First-principles data

When alpha-Zr (-1.2% uniaxial strain along [11-20]) is calculated with PW91, the electronic density of states near the Fermi level (within about 0.2 eV) is 1.043 states/eV per atom, the strain energy E_s is 1.039 meV per atom and the longitudinal stress in uniaxial tension (+) or compression (−) is -1.118 GPa. We ran r2SCAN on Cs2SnSbAs (C2/m) and found that its ΔH_f is -0.56 eV/atom. We ran r2SCAN on BeCN2 (I-4m2) and found that its density ρ is 2.15 g/cm^3, its formation energy with respect to competing phases is 57 meV per atom and its cohesive energy per atom is 5.78 eV/atom. We ran PBE on MgPt4Al4 (I4/mmm) and found that its density ρ is 11.04 g/cm^3, its formation energy with respect to competing phases is 112 meV per atom, its cohesive energy per atom is 5.02 eV/atom and its Fermi-level density of states is 0.27 per eV per atom.